Simulation summary

compound; symmetry; system; method; remark; result
Y4Bi3; I-43d, no. 220; neutral missing Y atom (v_Y), 28-atom host supercell, Y-rich regime; r²SCAN; -; formation enthalpy 0.74 eV
AuBC4N4; P-43m, no. 215; -; OFR2; -; atomic volume 18.2 A^3/atom
HfS2; Fd-3m, no. 227; (110) slab, terminated by half a plane of HfS2, with HfS2 beneath, from the bulk band edges; r²SCAN; -; surface electron affinity (EA) 5.60 eV
F; C2/m, no. 12; at 4.5 GPa; HSE06+D3; without LO-TO splitting; highest phonon wavenumber at q = 0 (without LO–TO splitting) 1110 cm^-1